1. MoSSe (P3m1, #156): GFN1-xTB (tight binding) (remark: doubtful: it relaxed to a cell whose proportions differ from the given one's by over 8%) unit-cell volume (12 atoms) 228.4 Å³, volume per atom 19.03 Å³
2. β-gallium(III) nitride: PET-OMat-S (machine-learned potential) cell volume 94.05 Å³, number of formula units Z 4
3. Ti₃Rh₂Cu₂Al (Pmm2, #25): GGA-PBEsol conventional cell volume (Z = 1) 113.7 Å³, volume per atom 14.22 Å³
4. ordered Hf₀.₅Zr₀.₂₅Ti₀.₂₅Si (Pm, #6): PET-OMAD-S (machine-learned potential) cell volume V (8 atoms) 130.8 Å³
5. CsRbPa2S6 (P4/mmm): r2SCAN+rVV10 volume of the unit cell 289.7 Å³, number of formula units Z 1, volume per atom 28.97 Å³
6. NaMn₃V₄O₁₂ (Im3̄, #204): r²SCAN conventional cell volume 393.6 Å³, number of formula units Z 2
7. Hf₂AlC₃ (P3̄m1, #164): GGA-PBEsol unit-cell volume 68.82 Å³, number of formula units Z 1, volume per atom 11.47 Å³
8. Zn₂Ni₃Co₂Se₇ (C2, #5): r²SCAN unit cell volume 589.1 Å³, number of formula units Z 2
9. IrCoSi₄ (R3̄m, #166): PET-OMat-S (machine-learned potential) volume of the conventional unit cell (hexagonal axes, 18 atoms) 256.6 Å³
10. SrNaInHg (P4/nmm): rev-vdW-DF2 unit cell volume 235.0 Å³, number of formula units Z 2
11. In₂Ga₃N₃As₂ (Cm, #8): r²SCAN volume of the conventional unit cell 336.8 Å³, number of formula units Z 2
12. Bi₂Te₂S (R3̄m, #166): HSE06+D3 unit cell volume (hexagonal axes, Z = 3) 442.5 Å³, volume per atom 29.50 Å³
13. PbBi (P4/mmm, #123): PBE+D3 unit cell volume (Z = 1) 63.92 Å³
14. NiCoGeO₄ (P4₁22, #91): r2SCAN+U cell volume V 288.1 Å³, number of formula units Z 4
15. cotunnite (lead(II) chloride) (Pnma, #62): CHGNet 0.3.0 (machine-learned potential) volume of the conventional unit cell (Z = 4) 332.7 Å³
16. Tl₂InBr₃ (R3̄c, #167): r2SCAN+rVV10 cell volume (hexagonal axes) 1272 Å³, number of formula units Z 6
17. CaSiTeO6 (P312): HSE06 unit-cell volume (Z = 1) 106.4 Å³
18. Cs₂TiO₂F₂ (Fmm2, #42): r2SCAN+rVV10 unit cell volume (Z = 4) 502.6 Å³, volume per atom 17.95 Å³
19. C₆H₁₂N₃OP (R3m, #160): r2SCAN+rVV10 conventional cell volume (hexagonal axes, 69 atoms) 529.6 Å³
20. Pb2SnTi3O9 (P4/mmm): GGA-PBEsol unit-cell volume 180.0 Å³, number of atoms in the cell 15
21. ordered Ba₀.₅Sr₀.₅TcO₃ (P4/mmm, #123): HSE06 conventional cell volume (10 atoms) 126.5 Å³
22. GeSnO3 (Amm2): MACE-MPA-0 (machine-learned potential) conventional cell volume (Z = 2) 139.1 Å³, volume per atom 13.91 Å³
23. GaAl₂BP₄ (Pmm2, #25): BEEF-vdW cell volume 147.1 Å³, number of formula units Z 1
24. WNbRuNi (Pmmm): PET-OMat-S (machine-learned potential) conventional cell volume (4 atoms) 58.63 Å³, volume per atom 14.66 Å³